{"formula": "In5CuSe8", "sg": "#111", "xc": "r2SCAN+rVV10", "volume [Å3/atom]": 27.5}
{"formula": "Ga2In4Ca", "sg": "#65", "xc": "r²SCAN", "volume [Å3/atom]": 24.7}
{"formula": "Ru2Al3", "sg": "I4/mmm", "case": "-2% uniaxial strain along [100]", "xc": "PET-OMat-S (machine-learned potential)", "volume [Å3/atom]": 13.7}
{"formula": "Pd3In", "sg": "Pm-3m", "case": "+2.4% biaxial strain in the (110) plane", "xc": "rSCAN", "volume [Å3/atom]": 16.4}
{"formula": "Hf3Sc", "sg": "#194", "xc": "r²SCAN", "volume [Å3/atom]": 22.6}
{"formula": "AlRh2Nb", "sg": "#123", "xc": "GGA-PBEsol", "volume [Å3/atom]": 14.2}
{"formula": "SrCa3S4", "sg": "P4/mmm", "xc": "mBEEF", "volume [Å3/atom]": 24.9}
{"formula": "BaCa2Zn2CdIn", "sg": "R3m", "xc": "HSE", "volume [Å3/atom]": 30.8}
{"formula": "Nb2Ca4O9", "sg": "#176", "xc": "HSE", "volume [Å3/atom]": 13.9}
{"formula": "Sb2SeCl", "sg": "#166", "xc": "r2SCAN+rVV10", "volume [Å3/atom]": 29.4}
{"formula": "MgGeSi", "sg": "#63", "xc": "r²SCAN", "volume [Å3/atom]": 18.9}
{"formula": "FeScSb", "sg": "#186", "case": "ferromagnetic (0001) sheets with alternating magnetization", "xc": "GGA-PBEsol", "volume [Å3/atom]": 17.2}
{"formula": "MoWVSe6", "sg": "#156", "xc": "r2SCAN+rVV10", "volume [Å3/atom]": 20.6}
{"formula": "Hf3CeN4", "sg": "#166", "xc": "r²SCAN", "volume [Å3/atom]": 12.5}
{"formula": "TaSc2CuN4", "sg": "#8", "xc": "r²SCAN", "volume [Å3/atom]": 11.5}
{"formula": "Mg2SrBa", "sg": "#8", "xc": "r²SCAN", "volume [Å3/atom]": 39.0}